First-principles data

1. MnSr2O4 (I4/mmm, No. 139): r2SCAN density 5.47 g/cm³, cohesive energy 5.37 eV/atom
2. CrMn3O8 (R-3m), sheet, 2 layers: PBE+D3(BJ) cleavage energy 0.3 J/m²